{"compound": "Li2InAlS2Se2", "space_group": "C2, no. 5", "method": "HSE", "calculated bandgap [eV]": 3.6}